intermetallic Mn3NiPt12 (P4/mmm)
functional: r2SCAN meta-GGA
cell volume V (Z = 1): 236.6 Å³